DFT results

ordered Mg0.4Cd0.6Te in C2 was studied in r²SCAN, where its volume of the unit cell equals 692.1 Å³ and its number of atoms in the cell equals 20. NbV3O10 in Pm was studied in PET-OMAD-S+D3(BJ) (machine-learned potential), where its unit cell volume equals 173.1 Å³, its number of atoms in the cell equals 14 and its volume per atom equals 12.36 Å³. KAgGa2S4 in I-42m was studied in PET-MAD-S 1.6 (machine-learned potential), where its unit cell volume equals 382.6 Å³ and its number of formula units Z equals 2. the Co-Pt-Pd-Ni compound CoPtPdNi5 in P4/mmm was studied in LDA, where its unit cell volume (8 atoms) equals 90.24 Å³. Si4CSn3 in Pmm2 was studied in GGA-PBE, where its volume of the conventional unit cell (8 atoms) equals 179.0 Å³. the scandium titanium carbide ScTiC2 in R-3m was studied in r²SCAN, where its unit cell volume (hexagonal axes) equals 136.1 Å³ and its number of formula units Z equals 3. Within r²SCAN, Nb2Zr3Ge3B in P6_3/mcm is found to have a cell volume V (18 atoms) of 302.2 Å³. the Zr-Ti-Pd compound ZrTi3Pd2 in P4mm was studied in r²SCAN, where its volume of the conventional unit cell equals 101.9 Å³ and its number of formula units Z equals 1. the Fe-Ni compound Fe3Ni5 in Cmmm was studied in EAM (force field), where its volume of the conventional unit cell (Z = 2) equals 179.2 Å³. TiYSi2O7 in C2 was studied in r2SCAN+U, where its volume of the conventional unit cell equals 261.1 Å³ and its number of formula units Z equals 2. the beryllium magnesium telluride BeMg3Te4 in I-42m was studied in r²SCAN, where its unit-cell volume (Z = 2) equals 491.1 Å³. Within GGA-PBE, CaCuO2 in P4/mmm is found to have a unit cell volume (4 atoms) of 48.53 Å³. the zirconium titanium nitride Zr2TiN4 in P2_1/c was studied in r²SCAN, where its unit cell volume equals 330.7 Å³, its number of atoms in the cell equals 28 and its volume per atom equals 11.81 Å³. the iridium molybdenum oxide IrMoO5 in P2_1/c was studied in r2SCAN+rVV10, where its conventional cell volume (Z = 4) equals 308.0 Å³. Within PET-OMAD-S (machine-learned potential), the Ti-Rh-Pd compound TiRh2Pd in P4/mmm is found to have a cell volume V of 55.56 Å³ and a number of formula units Z of 1. Within r²SCAN, the hafnium tin oxide HfSnO4 in C2/m is found to have a cell volume of 341.9 Å³ and a number of atoms in the cell of 24. the barium gallium silicide BaGa5Si3 in P4mm was studied in r²SCAN, where its volume of the conventional unit cell (9 atoms) equals 201.2 Å³. zinc blende Sn0.5Ge0.5 was studied in GFN1-xTB (tight binding), where its unit cell volume (8 atoms) equals 226.2 Å³. the nickel aluminum selenide Ni6AlSe2 in I4mm was studied in r²SCAN, where its unit cell volume equals 234.5 Å³ and its number of formula units Z equals 2. AtCl3 in Cmc2_1 was studied in PET-MAD-S 1.6+D3(BJ) (machine-learned potential), where its cell volume (Z = 4) equals 491.3 Å³. Within GGA-PBEsol, the Sr-In-Zn-Ga compound SrInZn2Ga in Imm2 is found to have a cell volume V (Z = 2) of 212.9 Å³. Within HISS, La2O2Te in P-3m1 is found to have a volume of the conventional unit cell (Z = 1) of 112.1 Å³. the lithium lutetium telluride LiLuTe2 in R-3m was studied in PET-OMat-S+D3(BJ) (machine-learned potential), where its unit cell volume (hexagonal axes, Z = 3) equals 314.4 Å³. Within SevenNet-l3i5 (machine-learned potential), the Ti-Rh-Cu compound TiRhCu4 in F-43m is found to have a volume of the unit cell (Z = 4) of 307.6 Å³. ordered In0.4Ga0.6As in R3m was studied in AM05, where its unit cell volume (hexagonal axes) equals 750.9 Å³ and its number of atoms in the cell equals 30. Within r2SCAN+U+rVV10, Tl2CrCl5 in P4/mmm is found to have a cell volume V (8 atoms) of 222.2 Å³ and a volume per atom of 27.78 Å³. the V-Ru-Ir compound V4Ru4Ir5 in I4/m was studied in GGA-PBEsol, where its cell volume equals 351.5 Å³ and its number of atoms in the cell equals 26. Within GGA-PBE, the cesium gold telluride CsAuTe in Cmcm is found to have a volume of the conventional unit cell of 550.4 Å³ and a number of atoms in the cell of 12. the potassium indium ruthenium oxide K3In3RuO8 in R-3m was studied in r²SCAN, where its unit-cell volume (hexagonal axes) equals 674.1 Å³ and its number of formula units Z equals 3. ordered Mg0.875Cd0.125 in P-6m2 was studied in SCAN, where its volume of the conventional unit cell (8 atoms) equals 173.3 Å³. Within r²SCAN, the Ru-Rh compound Ru2Rh in P-3m1 is found to have a conventional cell volume of 40.82 Å³ and a number of formula units Z of 1. Within GGA-PBEsol, Ag3AsO4 in P-43n is found to have a volume of the conventional unit cell of 225.9 Å³ and a number of atoms in the cell of 16.